Within DFT (PBEsol), TiIrBi (space group F$\bar{4}$3m) is found to have a lowest q = 0 optical phonon frequency ν$_{opt}$ (minus sign if imaginary) of 165.3 cm-1, an isotropically averaged linear thermal expansion coefficient (TEC) at 300 K of 7.538 ppm/K, an average Grüneisen parameter at 300 K of 1.774, a C$_p$ at 300 K of 71.79 J/(mol K), a S at 298.15 K of 106.86 J/(mol K) and a refractive index difference n$_e$ − n$_o$ of 0.000. Mg3ZrRh4 (space group R-3m) was studied in r2SCAN meta-GGA, where its energy above the convex hull equals 6 meV atom⁻¹, its cohesive energy per atom equals 4.78 eV per atom, its density of states at the Fermi level equals 0.40 per eV per atom, its Sommerfeld parameter γ from the bare DOS at E$_F$ equals 7.60 mJ/(mol K²) and its theoretical density equals 7.73 g cm⁻³. VSi$_2$ (space group F222) (spin-orbit: if heavy) was studied in r²SCAN with the coupling to phonons, where its Sommerfeld coefficient γ (r2SCAN, SOC-corrected where applicable) equals 4.66 mJ/(mol K²). In the lab, VSi2 (P6222) shows a Sommerfeld coefficient of 6.06 mJ/(mol K²) (low-temperature specific heat). ErNi2Si2 (space group I4/mmm) was studied in r2SCAN meta-GGA, where its energy above the convex hull equals 0.0 meV atom⁻¹, its density of states at the Fermi level equals 0.60 per eV per atom, its Sommerfeld parameter γ from the bare DOS at E$_F$ equals 7.05 mJ/(mol K²) and its theoretical density equals 7.80 g cm⁻³. Ta$_2$WTi (space group F$\bar{4}$3m) was studied in DFT (PBEsol), where its lowest q = 0 optical phonon frequency ν$_{opt}$ (minus sign if imaginary) equals 115.9 cm-1, its isotropically averaged linear thermal expansion coefficient (TEC) at 300 K equals 7.095 ppm/K, its average Grüneisen parameter at 300 K equals 1.778, its C$_p$ at 300 K equals 100.56 J/(mol K) and its S at 298.15 K equals 152.56 J/(mol K). Within r²SCAN+rVV10, EuPb$_2$Bi (space group P4/mmm) is found to have an energy above the convex hull of 12 meV atom⁻¹, a cohesive energy per atom of 3.32 eV per atom, a density of states at the Fermi level of 0.63 per eV per atom, a Sommerfeld parameter γ from the bare DOS at E$_F$ of 5.96 mJ/(mol K²), a theoretical density of 10.78 g cm⁻³ and a DFT+SOC formation energy of -0.560 eV per atom. Within r2SCAN meta-GGA, Sc4FeAu3 (space group P4/mmm) is found to have an energy above the convex hull of 75 meV atom⁻¹, a cohesive energy per atom of 4.51 eV per atom, a density of states at the Fermi level of 0.82 per eV per atom, a Sommerfeld parameter γ from the bare DOS at E$_F$ of 15.52 mJ/(mol K²), a theoretical density of 9.19 g cm⁻³ and a DFT+SOC formation energy of -0.654 eV per atom. ScZrCS (space group P$\bar{3}$m1) was studied in r2SCAN meta-GGA, where its energy above the convex hull equals 30 meV atom⁻¹, its cohesive energy per atom equals 6.62 eV per atom, its density of states at the Fermi level equals 0.23 per eV per atom, its Sommerfeld parameter γ from the bare DOS at E$_F$ equals 2.20 mJ/(mol K²) and its theoretical density equals 4.84 g cm⁻³. Within r²SCAN+rVV10, amorphous La73Y18Al9 oxide (remark: a learned potential made the glass) is found to have a lattice vibrational entropy at 300 K of 3.04 k_B per atom and a ZPE of 52.5 meV atom⁻¹. Th$_5$Os$_2$Au$_2$ (space group Cmce) was studied in r2SCAN meta-GGA, where its energy above the convex hull equals 41 meV atom⁻¹, its cohesive energy per atom equals 6.39 eV per atom, its density of states at the Fermi level equals 0.81 per eV per atom, its Sommerfeld parameter γ from the bare DOS at E$_F$ equals 17.19 mJ/(mol K²), its theoretical density equals 13.59 g cm⁻³ and its DFT+SOC formation energy equals -0.539 eV per atom. amorphous Fe–Si–B (80 at.% Fe, 8 at.% Si and 12 at.% B) was studied in r2SCAN meta-GGA (remark: a learned potential made the glass), where its lattice vibrational entropy at 300 K equals 3.10 k_B per atom and its ZPE equals 46.3 meV atom⁻¹. Within r2SCAN meta-GGA, EuV$_2$O$_6$ (space group C2/m) is found to have an energy above the convex hull of 23 meV atom⁻¹, a cohesive energy per atom of 6.02 eV per atom, a density of states at the Fermi level of 0.30 per eV per atom, a Sommerfeld parameter γ from the bare DOS at E$_F$ of 6.39 mJ/(mol K²) and a theoretical density of 4.39 g cm⁻³.